First-principles data

Within r2SCAN meta-GGA, SrCa3O4 [C2/m, monoclinic] is found to have a depth of the self-trapped hole's level of 0.85 eV.